{"formula": "Zr5Sn2C3", "sg": "R-3m", "xc": "r2SCAN+rVV10", "unit-cell volume (hexagonal axes) [Å³]": 508.5, "number of atoms in the cell": 30, "volume per atom [Å³]": 16.95}
{"formula": "Sc5GeTe4", "sg": "I4/m", "xc": "r2SCAN+rVV10", "unit-cell volume (20 atoms) [Å³]": 487.8}
{"formula": "GeHfN2O", "sg": "Cm", "xc": "GGA-PBEsol", "unit-cell volume (20 atoms) [Å³]": 309.2, "volume per atom [Å³]": 15.46}
{"formula": "HfNF", "sg": "P-1, No. 2", "xc": "GGA-PBE", "unit-cell volume (Z = 4) [Å³]": 165.9, "volume per atom [Å³]": 13.83}
{"formula": "Y6WS12", "sg": "R-3, No. 148", "xc": "r²SCAN", "unit-cell volume (hexagonal axes, Z = 3) [Å³]": 1329}
{"formula": "TaCoNiAl", "sg": "P4mm, No. 99", "xc": "r²SCAN", "unit-cell volume [Å³]": 50.76, "number of atoms in the cell": 4}
{"formula": "Zn3S2Se", "sg": "I-4m2, No. 119", "xc": "GGA-PBEsol", "unit-cell volume (12 atoms) [Å³]": 242.0, "volume per atom [Å³]": 20.16}
{"formula": "rutile cobalt fluoride", "xc": "r2SCAN+U", "unit-cell volume (Z = 2) [Å³]": 70.14, "volume per atom [Å³]": 11.69}
{"formula": "W2Se3Te", "sg": "P21/m, No. 11", "xc": "PET-MAD-S 1.6+D3(BJ) (machine-learned potential)", "unit-cell volume (12 atoms) [Å³]": 264.4, "volume per atom [Å³]": 22.03}
{"formula": "LuAgTe2", "sg": "P-421m, No. 113", "xc": "GGA-PBEsol", "unit-cell volume (8 atoms) [Å³]": 217.0}
{"formula": "Sr5LaV2O7N3", "sg": "P21", "xc": "r²SCAN", "unit-cell volume (36 atoms) [Å³]": 572.4}
{"formula": "TaNbO5", "sg": "Cm, No. 8", "xc": "GGA-PBEsol", "unit-cell volume [Å³]": 248.0, "number of formula units Z": 2, "volume per atom [Å³]": 17.72}
{"formula": "C2Ge3Si3", "sg": "Cm, No. 8", "xc": "GGA-PBEsol", "unit-cell volume [Å³]": 250.7, "number of atoms in the cell": 16}
{"formula": "NbCo", "sg": "Pnma", "xc": "GGA-PBEsol", "unit-cell volume (8 atoms) [Å³]": 111.2, "volume per atom [Å³]": 13.91}
{"formula": "Tl2HgSnS4", "sg": "I-42m", "xc": "HSE06", "unit-cell volume (16 atoms) [Å³]": 429.0}
{"formula": "InAl3AsBi3", "sg": "Cm, No. 8", "xc": "GGA-PBEsol", "unit-cell volume (Z = 2) [Å³]": 491.6}
{"formula": "Cr", "sg": "Fm-3m", "xc": "RPBE", "unit-cell volume [Å³]": 48.39, "number of atoms in the cell": 4, "volume per atom [Å³]": 12.10}
{"formula": "Ba2CaTa2O8", "sg": "R-3m, No. 166", "xc": "SevenNet-0 (machine-learned potential)", "unit-cell volume (hexagonal axes) [Å³]": 677.4, "number of atoms in the cell": 39}
{"formula": "KBC", "sg": "P-6m2, No. 187", "xc": "r²SCAN", "unit-cell volume [Å³]": 34.70, "number of formula units Z": 1}
{"formula": "NdPt2SiGe", "sg": "I4mm, No. 107", "xc": "r²SCAN", "remark": "doubtful: the cell isn't fully relaxed", "unit-cell volume [Å³]": 184.3, "number of atoms in the cell": 10, "volume per atom [Å³]": 18.43}
{"formula": "chromium germanium carbide MAX phase", "xc": "r²SCAN", "unit-cell volume (8 atoms) [Å³]": 93.28}
{"formula": "RuInAs2", "sg": "P21/c, No. 14", "xc": "r2SCAN+rVV10", "unit-cell volume (Z = 16) [Å³]": 1220, "volume per atom [Å³]": 19.06}
{"formula": "CrVO4-type indium phosphate", "xc": "r²SCAN", "unit-cell volume (Z = 4) [Å³]": 291.9}
{"formula": "rock-salt YSe", "sg": "Fm-3m", "xc": "PET-OMat-S (machine-learned potential)", "unit-cell volume [Å³]": 192.0, "number of atoms in the cell": 8, "volume per atom [Å³]": 24.00}